DFT results

At the r2SCAN+rVV10 level, Zn2Sn2SbAs3 (C2) shows a volume of the unit cell of 422.4 Å³ and a number of formula units Z of 2.
At the r2SCAN+D4 level, BiPtI (P4/nmm) shows a volume of the conventional unit cell of 171.8 Å³ and a number of formula units Z of 2.
According to GFN1-xTB (tight binding), ordered Si0.5Ge0.5 (P3m1) has a unit cell volume of 231.5 Å³ and a number of atoms in the cell of 10.
At the HSE12s level, AlNiCuHf (P6_3mc) shows a unit cell volume of 117.8 Å³, a number of atoms in the cell of 8 and a volume per atom of 14.73 Å³.
At the rev-vdW-DF2 level, Te (C2/m) (remark: doubtful: it relaxed to a cell whose proportions differ from the given one's by over 8%) shows a cell volume V (6 atoms) of 200.8 Å³.
According to EAM (force field), Al5CuAg2 (Cmmm) has a cell volume of 258.7 Å³, a number of atoms in the cell of 16 and a volume per atom of 16.17 Å³.
At the PBE+U level, K2MgNiF6 (P4/mmm) shows a unit cell volume of 133.3 Å³, a number of atoms in the cell of 10 and a volume per atom of 13.33 Å³.
According to MACE-MPA-0 (machine-learned potential), Ni2LaSi2 (I4/mmm) has a unit cell volume (10 atoms) of 165.1 Å³.